DFT results

HgMo2Te4 in R-3m
functional: HSE06+D3
net moment: 0.00 μB/atom

Sr6NiRh in C2/m
functional: r²SCAN+rVV10
bulk modulus: 17 GPa

YCrO3 (001) on trigonal Si3N4 (10-10)
functional: r²SCAN+rVV10
work of separation: 4.35 J/m²
shortest distance across: 1.67 Å
interface dipole: -3.48 eV

M'-LuTaO4 in P2/c, Zr on Lu's site
functional: r²SCAN with HSE06 band edges
transition level above valence band (+1/0): 4.81 eV
transition level below conduction band (+1/0): 0.95 eV

Ag2TiS3 in Cmc2_1
functional: r2SCAN
volume: 22.5 Å³/atom

SrCuSeF in P4/nmm
functional: r²SCAN with HSE06 band edges
n type limit below conduction band: 1.69 eV

Y2MgNiO6 in R-3
functional: r²SCAN+U
electron density of states mass: 5.9 m_e
effective density of conduction states at 300 K: 3.6e+20 per cm³
distance to the next conduction band: 0.30 eV
hole mass: 1.5 m_e
hole density of states mass: 1.7 m_e
effective density of valence states at 300 K: 5.3e+19 per cm³

NaSr3Ir2Ta2O12 in R-3
functional: r2SCAN
energy of formation: -2.52 eV/atom

Ca6Au2N in P21/c
functional: r2SCAN
field gradient Vzz (N): 0.66 ×10²¹ V/m²
field gradient's asymmetry (N): 0.96
quadrupole coupling size (N): 0.327 MHz
highest NQR line (N): 0.324 MHz

HfNb8B12 in Immm
functional: r2SCAN
energy of formation: -0.87 eV/atom

Ni3Pt2Al4 in C2/m
functional: r2SCAN
unscreened plasma energy of free electrons: 5.50 eV
least unscreened plasma energy over polarisations: 4.73 eV
lowest plasmon: 19.55 eV
plasmonic quality −ε1/ε2 at 633 nm: 0.34
sunlight absorbed by an opaque piece: 39 %
daylight through a 10 nm film: 35 %

I4/m Nb5Se4(100) on P-4m2 AlGaAs2(100) [zincblende (110)]
functional: r²SCAN+rVV10
shortest distance across: 2.46 Å
interface dipole: -0.58 eV

K2CeBr2Cl4 in C2/m
functional: r²SCAN+rVV10
energy above hull: 31 meV/atom
cohesive energy: 3.78 eV/atom
density: 3.07 g/cm³

SnGeO4 in I41md, at 300 K
functional: r2SCAN
median free path (heat carriers): 47 nm
median speed (heat carriers): 4.0 km/s
median lifetime (heat carriers): 10 ps

CuAu7 in Fm-3m
functional: r2SCAN
unscreened plasma energy of free electrons: 8.34 eV
lowest plasmon: 23.05 eV
plasmonic quality −ε1/ε2 at 633 nm: 2.8
sunlight absorbed by an opaque piece: 21 %
daylight through a 10 nm film: 52 %
mean interband ε2 from 800 to 2500 nm: 3.3

CeCrN2 in Pnma, double counting: following, bands: pbesol, kelvin: 600
functional: PBEsol+DMFT at 600 K with no 4f levels on trivalent Ce
magnetic ions' share of the states at the poorer edge of the gap by DMFT, taken as 0 if there is no gap or a wide band sets it: 0.00 %